DFT results

| compound | space group | system | method | remark | result |
|---|---|---|---|---|---|
| MgNb2O6 | C2/m | conduction-band electrons | r2SCAN + SOC | - | thermopower at 300 K for a doping level of 1e+18 cm⁻³ -740 μV K⁻¹; thermopower at 300 K for a doping level of 1e+19 cm⁻³ -542 μV K⁻¹; thermopower at 300 K for a doping level of 1e+20 cm⁻³ -346 μV K⁻¹; thermopower at 300 K for a doping level of 1e+21 cm⁻³ -166 μV K⁻¹ |
| ZnSnF6 | R-3 | holes | r2SCAN + SOC | - | thermopower at 300 K for a doping level of 1e+18 cm⁻³ 795 μV K⁻¹; thermopower at 300 K for a doping level of 1e+19 cm⁻³ 597 μV K⁻¹; thermopower at 300 K for a doping level of 1e+20 cm⁻³ 399 μV K⁻¹; thermopower at 300 K for a doping level of 1e+21 cm⁻³ 200 μV K⁻¹ |
| wadsleyite (Mg2SiO4) | Imma | conduction-band electrons | r2SCAN + SOC | - | thermopower at 300 K for a doping level of 1e+18 cm⁻³ -378 μV K⁻¹; thermopower at 300 K for a doping level of 1e+19 cm⁻³ -190 μV K⁻¹; thermopower at 300 K for a doping level of 1e+20 cm⁻³ -57 μV K⁻¹ |
| ScTiTaO6 | P4_2nm | holes in the valence band | HSE06 + SOC | - | thermopower at 300 K for a doping level of 1e+18 cm⁻³ 582 μV K⁻¹; thermopower at 300 K for a doping level of 1e+19 cm⁻³ 384 μV K⁻¹; thermopower at 300 K for a doping level of 1e+20 cm⁻³ 195 μV K⁻¹; thermopower at 300 K for a doping level of 1e+21 cm⁻³ 53 μV K⁻¹ |
| Lu3AlO6 | R-3 | holes in the valence band | r2SCAN + SOC | The holes are so heavy that they may hop rather than move in bands, which the calculation assumes | thermopower at 300 K for a doping level of 1e+18 cm⁻³ 742 μV K⁻¹; thermopower at 300 K for a doping level of 1e+19 cm⁻³ 543 μV K⁻¹; thermopower at 300 K for a doping level of 1e+20 cm⁻³ 346 μV K⁻¹; thermopower at 300 K for a doping level of 1e+21 cm⁻³ 153 μV K⁻¹ |
| C6H4Cu2N4S2 | P2_1/c | holes in the valence band | HSE06 + SOC | - | thermopower at 300 K for a doping level of 1e+18 cm⁻³ 600 μV K⁻¹; thermopower at 300 K for a doping level of 1e+19 cm⁻³ 403 μV K⁻¹; thermopower at 300 K for a doping level of 1e+20 cm⁻³ 220 μV K⁻¹; thermopower at 300 K for a doping level of 1e+21 cm⁻³ 87 μV K⁻¹ |
| tetragonal TlInSe2 | - | holes in the valence band | r2SCAN + SOC | The undoped crystal's own electrons and holes change the coefficient by 10 μV/K or more up to 10¹⁸ per cm³ at 900 K, and the second set's often at heavier doping and lower temperature too. Those values hang on the gap, and on giving electrons and holes the same relaxation time. r2SCAN usually makes a gap too narrow. HSE06 gives these bands a gap of 0.89 eV | thermopower at 300 K for a doping level of 1e+18 cm⁻³ 422 μV K⁻¹; thermopower at 300 K for a doping level of 1e+19 cm⁻³ 230 μV K⁻¹; thermopower at 300 K for a doping level of 1e+20 cm⁻³ 76 μV K⁻¹ |
| Ag2TeS3 | Cc | holes | HSE06 + SOC | - | thermopower at 300 K for a doping level of 1e+18 cm⁻³ 609 μV K⁻¹; thermopower at 300 K for a doping level of 1e+19 cm⁻³ 411 μV K⁻¹; thermopower at 300 K for a doping level of 1e+20 cm⁻³ 222 μV K⁻¹; thermopower at 300 K for a doping level of 1e+21 cm⁻³ 86 μV K⁻¹ |
| Sr3Al2Ge2 | Immm | conduction-band electrons | HSE06 + SOC | - | thermopower at 300 K for a doping level of 1e+18 cm⁻³ -1 μV K⁻¹; thermopower at 300 K for a doping level of 1e+19 cm⁻³ -1 μV K⁻¹; thermopower at 300 K for a doping level of 1e+20 cm⁻³ -1 μV K⁻¹; thermopower at 300 K for a doping level of 1e+21 cm⁻³ 1 μV K⁻¹ |
| CoSi3P3 | P21 | electrons | r2SCAN + SOC | - | thermopower at 300 K for a doping level of 1e+18 cm⁻³ -645 μV K⁻¹; thermopower at 300 K for a doping level of 1e+19 cm⁻³ -448 μV K⁻¹; thermopower at 300 K for a doping level of 1e+20 cm⁻³ -257 μV K⁻¹; thermopower at 300 K for a doping level of 1e+21 cm⁻³ -90 μV K⁻¹ |
| BiScSe3 | P2_1/m | holes in the valence band | HSE06 + SOC | - | thermopower at 300 K for a doping level of 1e+18 cm⁻³ 471 μV K⁻¹; thermopower at 300 K for a doping level of 1e+19 cm⁻³ 274 μV K⁻¹; thermopower at 300 K for a doping level of 1e+20 cm⁻³ 91 μV K⁻¹; thermopower at 300 K for a doping level of 1e+21 cm⁻³ 25 μV K⁻¹ |
| Bi2Sb2Te3Se3 | R3m | holes in the valence band | HSE06 + SOC | - | thermopower at 300 K for a doping level of 1e+18 cm⁻³ 135 μV K⁻¹; thermopower at 300 K for a doping level of 1e+20 cm⁻³ 102 μV K⁻¹ |
| BiIn3S6 | P2_1/m | conduction-band electrons | HSE06 + SOC | - | thermopower at 300 K for a doping level of 1e+18 cm⁻³ -556 μV K⁻¹; thermopower at 300 K for a doping level of 1e+19 cm⁻³ -358 μV K⁻¹; thermopower at 300 K for a doping level of 1e+20 cm⁻³ -164 μV K⁻¹ |
| AgBSe2 | I-42d | holes | r2SCAN + SOC | - | thermopower at 300 K for a doping level of 1e+18 cm⁻³ 566 μV K⁻¹; thermopower at 300 K for a doping level of 1e+19 cm⁻³ 377 μV K⁻¹; thermopower at 300 K for a doping level of 1e+20 cm⁻³ 221 μV K⁻¹; thermopower at 300 K for a doping level of 1e+21 cm⁻³ 100 μV K⁻¹ |
| Hg3BeSe4 | I-42m | holes in the valence band | HSE06 + SOC | - | thermopower at 300 K for a doping level of 1e+18 cm⁻³ 429 μV K⁻¹; thermopower at 300 K for a doping level of 1e+19 cm⁻³ 254 μV K⁻¹; thermopower at 300 K for a doping level of 1e+20 cm⁻³ 126 μV K⁻¹; thermopower at 300 K for a doping level of 1e+21 cm⁻³ 46 μV K⁻¹ |
| C16H14K2N6O5 | C2 | holes in the valence band | r2SCAN + SOC | The holes are so heavy that they may hop rather than move in bands, which the calculation assumes | thermopower at 300 K for a doping level of 1e+18 cm⁻³ 732 μV K⁻¹; thermopower at 300 K for a doping level of 1e+19 cm⁻³ 533 μV K⁻¹; thermopower at 300 K for a doping level of 1e+20 cm⁻³ 335 μV K⁻¹; thermopower at 300 K for a doping level of 1e+21 cm⁻³ 137 μV K⁻¹ |
| SrCuBi | P6_3/mmc | holes in the valence band | r2SCAN + SOC | The undoped crystal's own electrons and holes change the coefficient by 10 μV/K or more up to 10¹⁹ per cm³ at 300 K, up to 10²⁰ at 600 K and up to 10²⁰ at 900 K, and the second set's often at heavier doping and lower temperature too. Those values, of which some even have their sign reversed, hang on the overlap, and on giving electrons and holes the same relaxation time. r2SCAN can close a real gap | thermopower at 300 K for a doping level of 1e+18 cm⁻³ -27 μV K⁻¹; thermopower at 300 K for a doping level of 1e+19 cm⁻³ -15 μV K⁻¹; thermopower at 300 K for a doping level of 1e+20 cm⁻³ 30 μV K⁻¹ |
| TeSe2 | P-3m1 | holes in the valence band | HSE06 + SOC | - | thermopower at 300 K for a doping level of 1e+18 cm⁻³ 471 μV K⁻¹; thermopower at 300 K for a doping level of 1e+19 cm⁻³ 348 μV K⁻¹; thermopower at 300 K for a doping level of 1e+20 cm⁻³ 176 μV K⁻¹; thermopower at 300 K for a doping level of 1e+21 cm⁻³ 65 μV K⁻¹ |
| Tm2S3 | R-3c | conduction-band electrons | HSE06 | - | thermopower at 300 K for a doping level of 1e+18 cm⁻³ -687 μV K⁻¹; thermopower at 300 K for a doping level of 1e+19 cm⁻³ -489 μV K⁻¹; thermopower at 300 K for a doping level of 1e+20 cm⁻³ -293 μV K⁻¹; thermopower at 300 K for a doping level of 1e+21 cm⁻³ -106 μV K⁻¹ |
| YAsTe | Pnma | holes | HSE06 + SOC | - | thermopower at 300 K for a doping level of 1e+19 cm⁻³ -5 μV K⁻¹; thermopower at 300 K for a doping level of 1e+21 cm⁻³ 9 μV K⁻¹ |
| Sc2Te3 | R-3 | holes in the valence band | r2SCAN + SOC | The undoped crystal's own electrons and holes change the coefficient by 10 μV/K or more up to 10¹⁸ per cm³ at 300 K, up to 10¹⁹ at 600 K and up to 10²⁰ at 900 K, and the second set's often at heavier doping and lower temperature too. Those values hang on the gap, and on giving electrons and holes the same relaxation time. r2SCAN usually makes a gap too narrow. HSE06 gives these bands a gap of 0.56 eV | thermopower at 300 K for a doping level of 1e+18 cm⁻³ 273 μV K⁻¹; thermopower at 300 K for a doping level of 1e+19 cm⁻³ 159 μV K⁻¹; thermopower at 300 K for a doping level of 1e+20 cm⁻³ 52 μV K⁻¹ |
| Ba3Y2O6 | I4/mmm | conduction-band electrons | HSE06 + SOC | - | thermopower at 300 K for a doping level of 1e+18 cm⁻³ -555 μV K⁻¹; thermopower at 300 K for a doping level of 1e+19 cm⁻³ -357 μV K⁻¹; thermopower at 300 K for a doping level of 1e+20 cm⁻³ -160 μV K⁻¹; thermopower at 300 K for a doping level of 1e+21 cm⁻³ -24 μV K⁻¹ |
| Sc2TeSe2 | Immm | conduction-band electrons | r2SCAN + SOC | The undoped crystal's own electrons and holes change the coefficient by 10 μV/K or more up to 10¹⁹ per cm³ at 900 K, and the second set's often at heavier doping and lower temperature too. Those values hang on the gap, and on giving electrons and holes the same relaxation time. r2SCAN usually makes a gap too narrow. HSE06 gives these bands a gap of 1.16 eV | thermopower at 300 K for a doping level of 1e+18 cm⁻³ -525 μV K⁻¹; thermopower at 300 K for a doping level of 1e+19 cm⁻³ -332 μV K⁻¹; thermopower at 300 K for a doping level of 1e+20 cm⁻³ -168 μV K⁻¹; thermopower at 300 K for a doping level of 1e+21 cm⁻³ -50 μV K⁻¹ |
| Sr2LaBiO6 | R-3 | holes in the valence band | HSE06 + SOC | - | thermopower at 300 K for a doping level of 1e+18 cm⁻³ 701 μV K⁻¹; thermopower at 300 K for a doping level of 1e+19 cm⁻³ 503 μV K⁻¹; thermopower at 300 K for a doping level of 1e+20 cm⁻³ 309 μV K⁻¹; thermopower at 300 K for a doping level of 1e+21 cm⁻³ 136 μV K⁻¹ |
| double perovskite La2MgPtO6 | - | holes in the valence band | HSE06 + SOC | - | thermopower at 300 K for a doping level of 1e+18 cm⁻³ 599 μV K⁻¹; thermopower at 300 K for a doping level of 1e+19 cm⁻³ 402 μV K⁻¹; thermopower at 300 K for a doping level of 1e+20 cm⁻³ 213 μV K⁻¹; thermopower at 300 K for a doping level of 1e+21 cm⁻³ 73 μV K⁻¹ |
| CsLi2Cl3 | Pbcn | electrons | r2SCAN + SOC | - | thermopower at 300 K for a doping level of 1e+18 cm⁻³ -383 μV K⁻¹; thermopower at 300 K for a doping level of 1e+19 cm⁻³ -194 μV K⁻¹; thermopower at 300 K for a doping level of 1e+20 cm⁻³ -59 μV K⁻¹ |
| ordered Ge0.25Si0.75 | P-4m2 | conduction-band electrons | r2SCAN + SOC | The undoped crystal's own electrons and holes change the coefficient by 10 μV/K or more up to 10¹⁸ per cm³ at 600 K and up to 10¹⁹ at 900 K, and the second set's often at heavier doping and lower temperature too. Those values hang on the gap, and on giving electrons and holes the same relaxation time. r2SCAN usually makes a gap too narrow. HSE06 gives these bands a gap of 0.89 eV | thermopower at 300 K for a doping level of 1e+18 cm⁻³ -369 μV K⁻¹; thermopower at 300 K for a doping level of 1e+19 cm⁻³ -189 μV K⁻¹; thermopower at 300 K for a doping level of 1e+20 cm⁻³ -94 μV K⁻¹; thermopower at 300 K for a doping level of 1e+21 cm⁻³ -36 μV K⁻¹ |
| YCuMgTe3 | P2_1/m | holes in the valence band | r2SCAN + SOC | The undoped crystal's own electrons and holes change the coefficient by 10 μV/K or more up to 10¹⁸ per cm³ at 600 K and up to 10¹⁹ at 900 K, and the second set's often at heavier doping and lower temperature too. Those values hang on the gap, and on giving electrons and holes the same relaxation time. r2SCAN usually makes a gap too narrow. HSE06 gives these bands a gap of 0.88 eV | thermopower at 300 K for a doping level of 1e+18 cm⁻³ 430 μV K⁻¹; thermopower at 300 K for a doping level of 1e+19 cm⁻³ 240 μV K⁻¹; thermopower at 300 K for a doping level of 1e+20 cm⁻³ 95 μV K⁻¹ |
| MgHgCd2Se4 | I-42m | holes in the valence band | HSE06 + SOC | - | thermopower at 300 K for a doping level of 1e+18 cm⁻³ 518 μV K⁻¹; thermopower at 300 K for a doping level of 1e+19 cm⁻³ 322 μV K⁻¹; thermopower at 300 K for a doping level of 1e+20 cm⁻³ 146 μV K⁻¹; thermopower at 300 K for a doping level of 1e+21 cm⁻³ 49 μV K⁻¹ |
| BaMg2Sn2 | P4/nmm | holes | r2SCAN + SOC | The undoped crystal's own electrons and holes change the coefficient by 10 μV/K or more up to 10²¹ per cm³ at 300 K, up to 10²¹ at 600 K and up to 10²¹ at 900 K, and the second set's often at heavier doping and lower temperature too. Those values, of which some even have their sign reversed, hang on the overlap, and on giving electrons and holes the same relaxation time. r2SCAN can close a real gap. HSE06 gives these bands no gap | thermopower at 300 K for a doping level of 1e+18 cm⁻³ 3 μV K⁻¹; thermopower at 300 K for a doping level of 1e+19 cm⁻³ 3 μV K⁻¹; thermopower at 300 K for a doping level of 1e+21 cm⁻³ -13 μV K⁻¹ |
| Ba3Te4O11 | P-1 | holes | HSE06 + SOC | The holes are so heavy that they may hop rather than move in bands, which the calculation assumes | thermopower at 300 K for a doping level of 1e+18 cm⁻³ 713 μV K⁻¹; thermopower at 300 K for a doping level of 1e+19 cm⁻³ 515 μV K⁻¹; thermopower at 300 K for a doping level of 1e+20 cm⁻³ 316 μV K⁻¹; thermopower at 300 K for a doping level of 1e+21 cm⁻³ 119 μV K⁻¹ |
| Ag3In(PO4)2 | C2/m | conduction-band electrons | r2SCAN + SOC | - | thermopower at 300 K for a doping level of 1e+18 cm⁻³ -388 μV K⁻¹; thermopower at 300 K for a doping level of 1e+19 cm⁻³ -199 μV K⁻¹; thermopower at 300 K for a doping level of 1e+20 cm⁻³ -61 μV K⁻¹ |